Simulation summary

| Compound | Space group | Case | Theory | CBM depth below vacuum [eV] |
|---|---|---|---|---|
| BaAs2 (barium arsenide) | Pc | (001)-oriented surface, As termination above As and BaAs, from the bulk band edges | r2SCAN+rVV10 | 3.25 |